At the DD-RSH-CAM level, an Al_Ti center in Hf₃TiO₈ in I-42m shows a (3+/+) charge transition level above the VBM of 1.59 eV, a (3+/+) charge transition level below the CBM of 4.68 eV, a (+/-) charge transition level above the VBM of 1.72 eV and a (+/-) charge transition level below the CBM of 4.56 eV.

According to r2SCAN meta-GGA, LaNbAsO in P4/nmm has a mean atoms-in-molecules (AIM) basin volume for La of 19.6 Å³, a mean atoms-in-molecules (AIM) basin volume for Nb of 17.8 Å³, a mean atoms-in-molecules (AIM) basin volume for As of 27.9 Å³ and a mean atoms-in-molecules (AIM) basin volume for O of 13.2 Å³.